First-principles data

Within r2SCAN meta-GGA, As1 F5 Sr1 (No. 57) is found to have a rms displacement along one axis at 298 K (Sr) of 0.100 Å, a rms displacement along one axis at 298 K (As) of 0.110 Å and a rms displacement along one axis at 298 K (F) of 0.153 Å. Within r2SCAN+rVV10, Cd2SnGeAs4 (I-4) is found to have a rms displacement along one axis at 298 K (Cd) of 0.132 Å, a rms displacement along one axis at 298 K (Sn) of 0.104 Å, a rms displacement along one axis at 298 K (Ge) of 0.099 Å and a rms displacement along one axis at 298 K (As) of 0.106 Å. Within r2SCAN+rVV10, hexagonal antiperovskite Ba3SbN is found to have a rms displacement along one axis at 298 K (Ba) of 0.133 Å, a rms displacement along one axis at 298 K (Sb) of 0.122 Å and a rms displacement along one axis at 298 K (N) of 0.116 Å. Within r2SCAN meta-GGA, Al1 Mn1 Ni1 Ti1 (No. 216) is found to have a rms displacement along one axis at 298 K (Ti) of 0.058 Å, a rms displacement along one axis at 298 K (Mn) of 0.057 Å, a rms displacement along one axis at 298 K (Ni) of 0.060 Å and a rms displacement along one axis at 298 K (Al) of 0.063 Å.